Calculated properties

Crystal & Symmetry & System & Functional & Remark & Result \\
\hline
Sr₆Li₂₃(1 1 0) surface & Fm3̄m & outermost layer Li₁₁Sr₂, subsurface 2 Li and, on the other side, outermost layer 2 Li, subsurface 2 Sr & r2SCAN & - & surface energy γ̄ (mean of top and bottom surfaces) 0.46 J/m^2; mean tensile surface stress averaged over in-plane directions 0.1 N/m \\
sillenite-type Bi₁₂GeO₂₀ & - & - & r2SCAN+rVV10 & - & formation energy per atom -1.4 eV/atom \\
VFeEu₂O₆ & P2₁/c & - & r2SCAN+U & - & shortest V–O distance 1.88 Å; shortest Fe–O distance 2.01 Å; shortest Eu–O distance 2.39 Å \\
Hf₃S₃Se₂Te & P3m1 & +2.25% biaxial strain parallel to (0001) & r2SCAN+D3(BJ)-ATM & - & V/N 26 Å3/atom \\
chalcopyrite LiInS2 & I-42d & - & PBEsol & - & directional harmonic mean hole mass ⟨1/mh*⟩⁻¹ 0.616 m_0; G_VRH 16.13 GPa; Hill-averaged Young's modulus 42.60 GPa; C11 49.09 GPa; C12 30.79 GPa \\
CoTmC & P4₂/mmc & - & r2SCAN & - & maximum atomic-sphere spin moment excluding 4f moments 1.31 μ_B; altermagnetic stabilisation energy, min E_other − min EAM -136 meV per magnetic atom \\
SnCo₅La₁₂ & Immm & - & r2SCAN & - & net spin moment 0.0 μB/atom \\
ordered K₀.₄Li₀.₆I & C2/m & [001]–[010] shear strain: +1.8% & PBEsol & - & lowest optical phonon frequency at Γ (imaginary shown as negative) 34.85 cm-1 \\
Ti₃O₇H₂ & C2/m & holes & r2SCAN + SOC & The holes are so heavy that they may hop rather than move in bands, which the calculation assumes & maximum power factor divided by relaxation time at 600 K 6.9 ×10¹⁰ W/(m K² s); maximum power factor divided by relaxation time at 900 K 7.1 ×10¹⁰ W/(m K² s) \\
ZnCu₂Hf₃ & P4/mmm & - & HSE06 & - & formation energy per atom -0.1 eV/atom \\
CuGeSiP₃ & Cm & - & HSE06 + SOC & - & thermopower S (undoped, best-conducting direction, 300 K) -79 uV/K; thermopower S (undoped, best-conducting direction, 600 K) -40 uV/K; thermopower S (undoped, best-conducting direction, 900 K) -31 uV/K; intrinsic thermopower along the second most conductive direction at 300 K -585 uV/K; intrinsic thermopower along the second most conductive direction at 600 K -187 uV/K; intrinsic thermopower along the second most conductive direction at 900 K -34 uV/K \\
Cs2CdCrS4 & Fddd & - & r2SCAN+rVV10 & - & electron density-of-states effective mass 5.2 m_0; electron effective density of states (Nc) at 300 K 2.9e+20 per cm³; separation between the lowest conduction band and the next one of the same spin 0.00 eV; hole effective mass 13 m_0; m*_DOS,h 7.3 m_0; effective density of states at the valence band edge at 300 K 5e+20 per cm³ \\
Tc₂KRb₃O₈ & P3̄m1 & - & r2SCAN & - & effective density of states at the valence band edge at 300 K 2.7e+20 per cm³; spacing between the uppermost valence band and the next one of like spin 0.01 eV \\
scheelite-type VYO₄ & I4₁/a & yttrium-site zirconium & r2SCAN with HSE06 band edges & further charges may be stable & number of unpaired electrons (q = +1) 0.00; number of unpaired electrons (q = 0) 1 \\
NaAg3O4 & Pm-3n & - & r2SCAN & - & mass density 6.73 g/cm^3; decomposition energy ΔEd (compound minus competing phases) -29 meV/atom; cohesive energy Ec 3.15 eV/atom; density of states at the Fermi level 0.37 per eV per atom \\
MgBi₂Te₄ & R3̄m & holes & r2SCAN + SOC & The undoped crystal's own electrons and holes change the coefficient by 10 μV/K or more up to 10¹⁸ per cm³ at 300 K, up to 10¹⁹ at 600 K and up to 10²⁰ at 900 K, and the second set's often at heavier doping and lower temperature too. Those values, of which some even have their sign reversed, hang on the gap, and on giving electrons and holes the same relaxation time. r2SCAN usually makes a gap too narrow. HSE06 gives these bands a gap of 0.16 eV & maximum S²σ/τ at 300 K for abs(S) ≥ 100 μV/K 2.7 ×10¹⁰ W/(m K² s) \\